DFT results

r²SCAN predicts that the 121Sb Mössbauer spectrum of Ba2Au3Ga4Sb (space group P-4m2) has a Sb IS vs. InSb of -1.58 mm/s, an eQV_zz(Sb) of 10.49 mm/s, a zz component of the Sb electric-field-gradient tensor in its principal axis system of -23.9 ×10²¹ V/m² and an asymmetry parameter η of the Sb EFG tensor of 0.00.

r²SCAN predicts that the 121Sb Mössbauer spectrum of VSnSb (space group Fmmm) has a Sb IS vs. InSb of -0.55 mm/s, an eQV_zz(Sb) of -5.91 mm/s, a zz component of the Sb electric-field-gradient tensor in its principal axis system of 13.5 ×10²¹ V/m² and an asymmetry parameter η of the Sb EFG tensor of 0.96.